Computed values

With GGA-PBE, we obtain for AlScMgO₄ (R3m) a conventional cell volume (hexagonal axes) of 231.8 Å³, a number of formula units Z of 3 and a volume per atom of 11.04 Å³.